PBE+D3(BJ) gives Bi$_{2}$Sb$_{2}$Se$_{3}$Te$_{3}$ (space group #8) a unit-cell volume of 596.2 Å³ and a number of formula units Z of 2.
PET-MAD-S 1.6+D3(BJ) (machine-learned potential) gives rock-salt RbF a unit-cell volume of 174.9 Å³ and a number of formula units Z of 4.
rSCAN predicts that Al$_{2}$Ga$_{3}$P$_{3}$Se$_{3}$ (space group #6) has a unit-cell volume (Z = 1) of 247.7 Å³ and a volume per atom of 22.52 Å³.
r²SCAN+D4 predicts that NbI$_{3}$Br (space group #12) has a unit-cell volume (Z = 4) of 718.2 Å³ and a volume per atom of 35.91 Å³.
r²SCAN+U predicts that Al2VO5 (space group C2/c) has a unit-cell volume (Z = 4) of 294.1 Å³.
MACE-MPA-0 (machine-learned potential) predicts that Sc3LaN (space group Pm-3m) has a unit-cell volume (Z = 1) of 103.9 Å³.
r²SCAN+U predicts that Sr2TiReO6 (space group Fm-3m) has a unit-cell volume of 490.8 Å³ and a number of atoms in the cell of 40.
PET-OMat-S (machine-learned potential) predicts that InRuGa (space group Cmcm) has a unit-cell volume (12 atoms) of 206.2 Å³.
PET-OMAD-S (machine-learned potential) predicts that BaWAs3 (space group C2/m) has a unit-cell volume of 559.8 Å³ and a number of formula units Z of 4.
PET-OMat-S (machine-learned potential) predicts that CdCoNiIn (space group F-43m) (remark: not the ground state) has a unit-cell volume (Z = 4) of 244.4 Å³.
vdW-DF-cx predicts that PdPt$_{4}$ (space group #12) has a unit-cell volume (10 atoms) of 149.7 Å³.
DFT (PBEsol) predicts that B1 NbC has a unit-cell volume of 88.08 Å³ and a number of formula units Z of 4.
DFT (PBEsol) predicts that beta-MgMoO$_{4}$ has a unit-cell volume of 644.2 Å³ and a number of atoms in the cell of 48.
MACE-MPA-0 (machine-learned potential) predicts that Ta$_{3}$ZrW$_{2}$C$_{3}$ (space group #156) has a unit-cell volume of 123.3 Å³ and a number of atoms in the cell of 9.
r²SCAN+SOC gives Nb6C3N2 (space group C2/m) a unit-cell volume (Z = 2) of 263.1 Å³ and a volume per atom of 11.96 Å³.
r²SCAN+rVV10 gives marcasite-type FeSe$_{2}$ (space group #58) a unit-cell volume (6 atoms) of 97.62 Å³ and a volume per atom of 16.27 Å³.